Crystal  Space group  Theory  Unit cell volume [Å³]  Number of formula units Z
Sn$_2$PbS$_2$I$_2$  C2/m, No. 12  r2SCAN  501.4  2